Calculated properties

r2SCAN+rVV10 run on Na2MnTe2 (No. 72) finished: cell volume V (20 atoms) = 573.6 Å³
DFT (PBEsol) run on HfAu4Zn3 (No. 123) finished: cell volume V (8 atoms) = 130.8 Å³
DFT (PBEsol) run on In2GaP2Bi (No. 8) finished: unit cell volume (Z = 2) = 323.4 Å³
r2SCAN meta-GGA run on Cs2PbHgF6 (No. 225) finished: unit cell volume = 941.6 Å³, number of formula units Z = 4, volume per atom = 23.54 Å³
r2SCAN+rVV10 run on Hg3BeSe4 (No. 215) finished: unit cell volume (8 atoms) = 203.8 Å³
DFT (PBEsol) run on BaCaTi2O6 (No. 121) finished: volume of the unit cell = 239.1 Å³, number of formula units Z = 2, volume per atom = 11.96 Å³
rVV10 run on SnGeTe3 (No. 162) finished: cell volume = 330.3 Å³, number of formula units Z = 2
r2SCAN meta-GGA run on Tl3CrNp2S6 (No. 12) finished: unit-cell volume (Z = 2) = 609.1 Å³, volume per atom = 25.38 Å³
r2SCAN+rVV10 run on VAs (No. 109) finished: unit cell volume (Z = 4) = 119.1 Å³
PET-OMAD-S (machine-learned potential) run on Al4Sb3As (No. 215) finished: unit-cell volume (8 atoms) = 219.8 Å³
DFT (PBEsol) run on CaTaNO2 (No. 140) finished: cell volume V (Z = 4) = 241.2 Å³, volume per atom = 12.06 Å³
r2SCAN meta-GGA run on Mg2Si (No. 148) finished: cell volume (hexagonal axes) = 1305 Å³, number of atoms in the cell = 54